| Formula | Space group | Theory | Result |
|---|---|---|---|
| Mo2(PO4)3 | P1 | r²SCAN+U shifted to the HSE06 gap | RI at 589 nm (vibration direction 53° from a) 1.94; index of refraction at 50° to the b-axis for a wavelength of 589 nm 1.97; refractive index n for 589 nm light polarised at 21° to the c axis 2.14 |
| Rb2PmTbO4 | P2/m | r²SCAN shifted to the HSE06 gap | refractive index at 589 nm normal to the ab plane 1.82; RI at 589 nm (along b) 1.90; n (E ∥ a, λ = 589 nm) 1.90 |
| Rb4At3Br | Cmmm, orthorhombic | r²SCAN shifted to the HSE06 gap+SOC | n (E ∥ a, λ = 589 nm) 1.81; RI at 589 nm (along b) 1.80; refractive index nc at 589 nm 1.80 |
| Ga2Ba3N4 | Pnna, orthorhombic | r²SCAN shifted to the HSE06 gap | n (E ∥ a, λ = 589 nm) 2.57; RI at 589 nm (along b) 2.65; refractive index nc at 589 nm 2.60 |
| Ta4GaTe6Se2 | Imm2, orthorhombic | r²SCAN+rVV10 shifted to the HSE06 gap | n (E ∥ a, λ = 589 nm) 3.49; RI at 589 nm (along b) 3.00; refractive index nc at 589 nm 3.60 |
| Fe3F8·2H2O | P-1 | r²SCAN+U shifted to the HSE06 gap | refractive index n for 589 nm light polarised at 45° to the c axis 1.47; RI at 589 nm (vibration direction 37° from a) 1.57; index of refraction at 49° to the b-axis for a wavelength of 589 nm 1.61 |
| Bi3AsS6 | P21/m | r²SCAN+rVV10 shifted to the HSE06 gap | refractive index n for 589 nm light polarised at 4° to the c axis 3.59; refractive index (589 nm, nearly ⊥ bc plane) 3.97; RI at 589 nm (along b) 4.36 |
| CrMgSi2O6 | Pbca, orthorhombic | r²SCAN+U shifted to the HSE06 gap | n (E ∥ a, λ = 589 nm) 1.70; RI at 589 nm (along b) 1.70; refractive index nc at 589 nm 1.68 |